Computed values

[DFT-r2SCAN] BaLaZr2O5 in P4/mmm, no. 123: conventional cell volume (Z = 1) = 138.7 Å³
[SevenNet-l3i5 (machine-learned potential)] ScFe2GeC in Cmcm, no. 63: conventional cell volume = 257.6 Å³, number of formula units Z = 4, volume per atom = 12.88 Å³
[HSEsol] K2ZrTaO6 in Fm-3m, no. 225: conventional cell volume = 532.5 Å³, number of atoms in the cell = 40
[MEAM (force field)] CoCu in Cmmm, no. 65 (remark: doubtful: it relaxed to a cell whose proportions differ from the given one's by over 8%): conventional cell volume (4 atoms) = 46.95 Å³, volume per atom = 11.74 Å³
[r²SCAN+rVV10] PbBi25MnThSe18S3 in P1, no. 1: conventional cell volume (49 atoms) = 1495 Å³
[PET-MAD-S 1.6 (machine-learned potential)] Sn2Pb3Si3 in Amm2, no. 38: conventional cell volume = 501.0 Å³, number of atoms in the cell = 16
[DFT-PBEsol] La3Cu2Ga2 in C2/m, no. 12: conventional cell volume (14 atoms) = 332.1 Å³
[r²SCAN+D4] GePoO4 in I4_1/amd, no. 141: conventional cell volume = 317.0 Å³, number of atoms in the cell = 24
[r²SCAN+rVV10] zinc blende InSb: conventional cell volume = 277.3 Å³, number of formula units Z = 4
[DFT-PBEsol] Be2HgZnSeTe3 in Pmm2, no. 25: conventional cell volume = 199.8 Å³, number of formula units Z = 1
[MS2] antifluorite Na2S in Fm-3m: conventional cell volume (Z = 4) = 272.3 Å³
[GFN1-xTB (tight binding)] In4Al4N2AsP5 in Imm2, no. 44: conventional cell volume (32 atoms) = 680.0 Å³
[DFT-r2SCAN] Be4SeS3 in P-43m: conventional cell volume = 120.7 Å³, number of atoms in the cell = 8
[GFN1-xTB (tight binding)] WMo3S8 in P-6m2, no. 187 (remark: doubtful: it relaxed to a cell whose proportions differ from the given one's by over 8%): conventional cell volume = 210.7 Å³, number of formula units Z = 1
[DFT-r2SCAN] PdPt2PTe in P2_1/m, no. 11: conventional cell volume = 184.0 Å³, number of formula units Z = 2, volume per atom = 18.40 Å³
[PET-OMat-S+D3(BJ) (machine-learned potential)] ordered ZnS0.8Te0.2 in I-4m2, no. 119: conventional cell volume = 421.1 Å³, number of atoms in the cell = 20
[DFT-r2SCAN] Sc6Hf2C7 in Fm-3m, no. 225: conventional cell volume = 819.6 Å³, number of atoms in the cell = 60
[r²SCAN+rVV10] Sn2GeAs4 in P-42m, no. 111: conventional cell volume (Z = 1) = 182.6 Å³, volume per atom = 26.09 Å³
[DFT-PBEsol] Rb3ScBr6 in R-3, no. 148: conventional cell volume (hexagonal axes, Z = 3) = 1128 Å³
[DFT-PBEsol] cubic LaTiO3 in Pm-3m: conventional cell volume (5 atoms) = 59.40 Å³, volume per atom = 11.88 Å³
[DFT-r2SCAN] MnPdAu in Cm, no. 8: conventional cell volume = 94.50 Å³, number of atoms in the cell = 6, volume per atom = 15.75 Å³
[PW91] ScGaN2 in P3m1: conventional cell volume (4 atoms) = 53.09 Å³
[mBEEF] BaMgTl3 in I-4m2, no. 119: conventional cell volume = 310.7 Å³, number of atoms in the cell = 10, volume per atom = 31.07 Å³
[DFT-r2SCAN] MgCu3In2 in P-3m1, no. 164: conventional cell volume = 96.41 Å³, number of formula units Z = 1
[DFT-PBE] Nb6PtAg in Pm-3, no. 200: conventional cell volume (8 atoms) = 141.8 Å³
[DFT-r2SCAN] ordered In0.25Ga0.5Al0.25P in R3m, no. 160: conventional cell volume (hexagonal axes) = 1040 Å³, number of atoms in the cell = 48
[DFT-PBEsol] CoSi in Pmmn: conventional cell volume = 43.52 Å³, number of atoms in the cell = 4
[DFT-PBEsol] PtPdSi2 in Pm: conventional cell volume = 235.7 Å³, number of atoms in the cell = 16, volume per atom = 14.73 Å³
[MACE-MPA-0 (machine-learned potential)] Zr4PtZn in C2/m: conventional cell volume = 242.0 Å³, number of formula units Z = 2
[PET-MAD-S 1.6 (machine-learned potential)] ordered Ge0.25Si0.75C in R3m, no. 160: conventional cell volume (hexagonal axes) = 260.3 Å³, number of atoms in the cell = 24
[DFT-HSE06] MgHf2Pd3 in P4/mmm, no. 123: conventional cell volume (6 atoms) = 106.7 Å³
[DFT-r2SCAN] Sr2CdZnS4 in I-42m: conventional cell volume = 461.0 Å³, number of formula units Z = 2